{"formula": "trigonal Ti6O", "sg": "P-31c", "case": "(10-10) biaxial strain, ε = +2.4%", "xc": "PBEsol+DMFT", "largest long-lived d-shell local moment in the paramagnetic state [Bohr magnetons]": 0.153, "instantaneous d-shell moment (maximum over sites) [Bohr magnetons]": 1.657, "quasi-particle mass in units of the bare band mass": 1.258}
{"formula": "wurtzite silicon carbide", "experiment": "SiC (4H, P63mc): thermal conductivity 345 W/(m K) (single crystal, along c, 300 K, semi-insulating); SiC (α, P63mc): thermal conductivity 490 W/(m K) (in the basal plane)", "xc": "r2SCAN", "phononic thermal conductivity κph parallel to the crystallographic a axis at room temperature from the BTE at the r2SCAN level [W/(m K)]": 501.56, "lattice contribution to the thermal conductivity along b at room temperature (Boltzmann transport, r2SCAN meta-GGA) [W/(m K)]": 501.56, "lattice contribution to the c-axis thermal conductivity at room temperature from Boltzmann transport theory at the r2SCAN level [W/(m K)]": 428.96, "phonon mean free path at which the normalized cumulative κL reaches 0.5 (BTE with r2SCAN, T = 300 K) [nm]": 950.3, "average lattice thermal conductivity κL at room temperature without isotope scattering (Boltzmann transport equation, r2SCAN) [W/(m K)]": 537.80, "relative weight of four-phonon processes in the scattering of heat-conducting phonons at room temperature (r2SCAN Boltzmann transport) [%]": 1.0}
{"formula": "orthorhombic ZnGaON", "sg": "Pca21", "case": "Zn-site vacancy", "xc": "r2SCAN with HSE06 band edges", "number of unpaired electrons per defect of charge -1": 1, "number of unpaired electrons per defect of charge -2": 0.00}
{"formula": "a-Fe82Si4B14", "xc": "r2SCAN", "remark": "a learned potential made the glass", "mass density [g cm⁻³]": 7.32}